When P-4m2 InGaAs2(100) [zincblende (110)] on P-4m2 AlInP2(112) [zincblende (110)], fit 4 is calculated with r²SCAN+rVV10, the ideal work of separation is 1.74 J m-2, the min. cross-interface atomic distance is 2.37 Å and the interfacial dipole is 0.11 eV. When P4/mmm FePt(001) on Pm-3m BaZrO3(100) is calculated with r²SCAN+rVV10 (remark: this method failed a lab check: work of separation), the work of separation W_sep is 1.50 J m-2. We ran r²SCAN+rVV10 on tetragonal Pt2Si(112) on a cubic CoSi2(111) substrate and found that its work of separation W_sep is 2.88 J m-2, its smallest cross-interface atomic separation is 2.31 Å and its work function of Pt2Si minus that of CoSi2 is 0.09 eV. We ran r²SCAN+rVV10 on orthorhombic Ti3B4(001) on a tetragonal AgAuF4(101) substrate (remark: this method failed a lab check: work of separation) and found that its work of separation W_sep is 5.18 J m-2. When monoclinic TaAs2(10-1) on a bct In(101) substrate, lattice match 2 is calculated with r²SCAN+rVV10, the work of separation W_sep is 1.05 J m-2, the smallest cross-interface atomic separation is 2.77 Å and the work function of TaAs2 minus that of In is 0.944 eV. When orthorhombic ZrGe2(010) on a fcc Co(100) substrate is calculated with r²SCAN+rVV10, the work of separation W_sep is 3.43 J m-2, the smallest cross-interface atomic separation is 2.35 Å and the work function of ZrGe2 minus that of Co is 0.537 eV. We ran r²SCAN+rVV10 on P-421c Pd4S(001) on F-43m BN(100) (remark: this method failed a lab check: work of separation) and found that its work of separation W_sep is 3.63 J m-2. When tetragonal AgAlS2(101) on an orthorhombic HfGeTe4(010) substrate is calculated with r²SCAN+rVV10, the work of separation W_sep is 0.212 J m-2, the smallest cross-interface atomic separation is 2.81 Å and the interfacial dipole is 0.601 eV. When cubic NaBr(100) on a cubic PtP2(100) substrate is calculated with r²SCAN+rVV10, the work of separation W_sep is 0.445 J m-2, the smallest cross-interface atomic separation is 2.89 Å and the interfacial dipole is -1.03 eV. When I4/mcm TlSe(110) on Fd-3m Si(100) is calculated with r²SCAN+rVV10, the work of separation W_sep is 1.18 J m-2, the smallest cross-interface atomic separation is 2.27 Å and the interfacial dipole is -0.51 eV. We ran r²SCAN+rVV10 on monoclinic Y2S3(10-1) on a cubic KMgF3(100) substrate and found that its work of separation W_sep is 0.56 J m-2, its smallest cross-interface atomic separation is 2.25 Å and its interfacial dipole is 0.99 eV. When cubic GaP(110) on a defect chalcopyrite ZnIn2Se4(100) substrate is calculated with r²SCAN+rVV10, the work of separation W_sep is 0.57 J m-2, the smallest cross-interface atomic separation is 2.26 Å and the interfacial dipole is -0.72 eV. When hexagonal Re(10-10) on a zircon-type NbBO4(110) substrate is calculated with r²SCAN+rVV10 (remark: this method failed a lab check: work of separation), the work of separation W_sep is 2.18 J m-2. We ran r²SCAN+rVV10 on I4/mmm Ca2ZnN2(001) on Fd-3m Gd2Ti2O7(100) and found that its work of separation W_sep is 1.63 J m-2, its smallest cross-interface atomic separation is 1.82 Å and its interfacial dipole is -1.94 eV. When Mo(110)/B-type pentoxide-structured Ta2O5(111) is calculated with r²SCAN+rVV10 (remark: this method failed a lab check: a work of adhesion's change between two substrates), the work of separation W_sep is 1.88 J m-2, the adhesion work (no more than twice the surface energy of the metal) is 1.88 J m-2 and the angle of contact is 116 °. When orthorhombic perovskite CaMnO3(010) on a cubic Mg2Si(111) substrate is calculated with r²SCAN+rVV10, the work of separation W_sep is 3.18 J m-2, the smallest cross-interface atomic separation is 1.68 Å and the interfacial dipole is 3.04 eV.